Crystal & Space group & Theory & ρ$_{calc}$ [g/cc] & Energy relative to the most stable decomposition products [meV per atom] & Cohesive energy [eV/atom] \\
\hline
PbBeGeO4 & P63 & DFT (r2SCAN) & 6.17 & 21 & 5.13 \\